According to r²SCAN, MoMg3O6 (space group No. 148) has a vibrational contribution to the entropy at 50 K of 6 J/(mol K), a vibrational contribution to the entropy at 100 K of 31 J/(mol K), a vibrational contribution to the entropy at 200 K of 102 J/(mol K), a vibrational contribution to the entropy at 298 K of 169 J/(mol K), a vibrational contribution to the entropy at 600 K of 316 J/(mol K) and a vibrational contribution to the entropy at 1000 K of 437 J/(mol K). At the r²SCAN+rVV10 level, vanadium pentoxide (V2O5) (space group No. 62) shows a vibrational contribution to the entropy at 50 K of 19.6 J/(mol K), a vibrational contribution to the entropy at 100 K of 50.4 J/(mol K), a vibrational contribution to the entropy at 200 K of 105.7 J/(mol K), a vibrational contribution to the entropy at 298 K of 150.5 J/(mol K), a vibrational contribution to the entropy at 600 K of 249.2 J/(mol K) and a vibrational contribution to the entropy at 1000 K of 331.8 J/(mol K). As measured, V2O5 (Pmmn) has a standard entropy of 131 J/(mol K) (298 K). According to r²SCAN+rVV10, HgCd2Te3 (space group Cmc21) has a vibrational contribution to the entropy at 50 K of 75.0 J/(mol K), a vibrational contribution to the entropy at 100 K of 148.8 J/(mol K), a vibrational contribution to the entropy at 200 K of 242.4 J/(mol K), a vibrational contribution to the entropy at 298 K of 300.0 J/(mol K), a vibrational contribution to the entropy at 600 K of 403.8 J/(mol K) and a vibrational contribution to the entropy at 1000 K of 480.0 J/(mol K). At the r²SCAN level, Ga2Se2S (space group No. 9) shows a vibrational contribution to the entropy at 50 K of 23.0 J/(mol K), a vibrational contribution to the entropy at 100 K of 61.5 J/(mol K), a vibrational contribution to the entropy at 200 K of 125.0 J/(mol K), a vibrational contribution to the entropy at 298 K of 169.0 J/(mol K), a vibrational contribution to the entropy at 600 K of 253.0 J/(mol K) and a vibrational contribution to the entropy at 1000 K of 315.5 J/(mol K). According to r²SCAN+U, MnPtSnO6 (space group P42nm) has a vibrational contribution to the entropy at 50 K of 6.3 J/(mol K), a vibrational contribution to the entropy at 100 K of 30.6 J/(mol K), a vibrational contribution to the entropy at 200 K of 92.7 J/(mol K), a vibrational contribution to the entropy at 298 K of 148.5 J/(mol K), a vibrational contribution to the entropy at 600 K of 278.1 J/(mol K) and a vibrational contribution to the entropy at 1000 K of 386.1 J/(mol K). At the r²SCAN level, In3Ru (space group No. 136) shows a vibrational contribution to the entropy at 50 K of 22.0 J/(mol K), a vibrational contribution to the entropy at 100 K of 62.0 J/(mol K), a vibrational contribution to the entropy at 200 K of 120.0 J/(mol K), a vibrational contribution to the entropy at 298 K of 157.6 J/(mol K), a vibrational contribution to the entropy at 600 K of 226.0 J/(mol K) and a vibrational contribution to the entropy at 1000 K of 276.4 J/(mol K). At the r²SCAN level, AlInBaF6 (space group No. 156) shows a vibrational contribution to the entropy at 50 K of 36.0 J/(mol K), a vibrational contribution to the entropy at 100 K of 94.5 J/(mol K), a vibrational contribution to the entropy at 200 K of 190.8 J/(mol K), a vibrational contribution to the entropy at 298 K of 261.9 J/(mol K), a vibrational contribution to the entropy at 600 K of 405.9 J/(mol K) and a vibrational contribution to the entropy at 1000 K of 517.5 J/(mol K). At the r²SCAN level, Rb2ThF6 (space group P-62m) shows a vibrational contribution to the entropy at 50 K of 33.3 J/(mol K), a vibrational contribution to the entropy at 100 K of 94.5 J/(mol K), a vibrational contribution to the entropy at 200 K of 202.5 J/(mol K), a vibrational contribution to the entropy at 298 K of 279.9 J/(mol K), a vibrational contribution to the entropy at 600 K of 428.4 J/(mol K) and a vibrational contribution to the entropy at 1000 K of 541.8 J/(mol K). According to r²SCAN, vanadium antimonate (VSbO4) (space group No. 109) has a vibrational contribution to the entropy at 50 K of 3.0 J/(mol K), a vibrational contribution to the entropy at 100 K of 15.6 J/(mol K), a vibrational contribution to the entropy at 200 K of 54.6 J/(mol K), a vibrational contribution to the entropy at 298 K of 92.4 J/(mol K), a vibrational contribution to the entropy at 600 K of 180.0 J/(mol K) and a vibrational contribution to the entropy at 1000 K of 252.0 J/(mol K). According to r²SCAN, chalcopyrite ZnSnP2 (space group I-42d) has a vibrational contribution to the entropy at 50 K of 12.4 J/(mol K), a vibrational contribution to the entropy at 100 K of 37.6 J/(mol K), a vibrational contribution to the entropy at 200 K of 82.8 J/(mol K), a vibrational contribution to the entropy at 298 K of 116.8 J/(mol K), a vibrational contribution to the entropy at 600 K of 182.4 J/(mol K) and a vibrational contribution to the entropy at 1000 K of 232.4 J/(mol K). Measurements on ZnSnP2 (I-42d) find a standard entropy of 138.6 J/(mol K). According to r²SCAN, NiCo3 (space group No. 194) has a vibrational contribution to the entropy at 50 K of 3.6 J/(mol K), a vibrational contribution to the entropy at 100 K of 23.2 J/(mol K), a vibrational contribution to the entropy at 200 K of 69.6 J/(mol K), a vibrational contribution to the entropy at 298 K of 104.0 J/(mol K), a vibrational contribution to the entropy at 600 K of 170.4 J/(mol K) and a vibrational contribution to the entropy at 1000 K of 220.4 J/(mol K). According to r²SCAN+U+rVV10, Ta2CrF12 (space group No. 2) has a vibrational contribution to the entropy at 50 K of 51 J/(mol K), a vibrational contribution to the entropy at 100 K of 136 J/(mol K), a vibrational contribution to the entropy at 200 K of 285 J/(mol K), a vibrational contribution to the entropy at 298 K of 398 J/(mol K), a vibrational contribution to the entropy at 600 K of 630 J/(mol K) and a vibrational contribution to the entropy at 1000 K of 814 J/(mol K).